Within PBEsol+DMFT, an Al$_5$Co(10$\bar{1}$0) slab (space group No. 164) (9.7 Å slab) is found to have a Sommerfeld coefficient γ of 11.610 mJ/(mol K²).
Tb2Co2I (space group P63/mmc) was studied in r²SCAN, where its C$_V$ at 50 K equals 58.5 J/(mol K), its C$_V$ at 100 K equals 95.5 J/(mol K), its C$_V$ at 200 K equals 115.5 J/(mol K), its C$_V$ at 298 K equals 120.5 J/(mol K), its C$_V$ at 600 K equals 123.5 J/(mol K) and its C$_V$ at 1000 K equals 124.5 J/(mol K).
Within r2SCAN+rVV10, Ga$_2$S$_2$Se$_2$Sr (space group No. 66) is found to have a C$_V$ at 50 K of 53.9 J/(mol K), a C$_V$ at 100 K of 106.4 J/(mol K), a C$_V$ at 200 K of 149.1 J/(mol K), a C$_V$ at 298 K of 161.7 J/(mol K), a C$_V$ at 600 K of 171.5 J/(mol K) and a C$_V$ at 1000 K of 173.6 J/(mol K).
Within PBEsol, harmonic, B4 MgSe is found to have a top-to-bottom frequency ratio of the lowest-lying gap in the PBEsol phonon spectrum (1 when there is no gap) of 1.574, a zero-point vibrational energy calculated with PBEsol of 34.4 meV atom⁻¹ and a vibrational contribution to the entropy at T = 298 K from DFT-PBEsol of 66.8 J/(mol K). Experimentally, MgSe (rock salt, Fm-3m) has a standard entropy of 62.76 J/(mol K) (298 K).